First-principles data

* MgHgS2 (P21/m): rev-vdW-DF2 hole mass (harmonic mean over directions) 0.402 m_e
* RbSc5Se8 (C2/m): r²SCAN+rVV10 mean Bader basin volume (Rb) 29.8 Å³, mean Bader basin volume (Sc) 10.7 Å³, mean Bader basin volume (Se) 34.0 Å³
* Zn3Al (#65): PET-MAD-S 1.6 (machine-learned potential) bulk modulus 73 GPa
* CuRhSiS4 (Imma), (101) surface, ending in Cu over 3 S: r²SCAN work function 6.20 eV
* CoPdNi2 (#160): EAM (force field) volume 12.2 Å³/atom
* scheelite-type HfGeO4: r²SCAN Frohlich binding (hole) 339 meV, Frohlich binding (electron) 162 meV
* Tl2PbFeBr6 (#2): HSE calculated band gap 3.44 eV
* YNbNi2Sn2 (R3m), temperature: 300, mass of: Y, mass: 45.0: Boltzmann equation in r²SCAN, with Y's mass set to 45 mean lattice thermal conductivity at 300 K by the Boltzmann equation in r2SCAN, with one element's mass changed 8.16 W/(m K), lattice thermal conductivity in its best direction at 300 K by the Boltzmann equation in r2SCAN, with one element's mass changed 8.95 W/(m K), lattice thermal conductivity in its worst direction at 300 K by the Boltzmann equation in r2SCAN, with one element's mass changed 6.60 W/(m K), ratio of the best direction's lattice thermal conductivity to the worst's at 300 K by the Boltzmann equation in r2SCAN, with one element's mass changed 1.36, mean lattice thermal conductivity with one isotope of each element at 300 K by the Boltzmann equation in r2SCAN, with one element's mass changed 8.37 W/(m K), mean width of the phonons, as a share of their frequency, at 300 K by the Boltzmann equation in r2SCAN, with one element's mass changed 0.74 %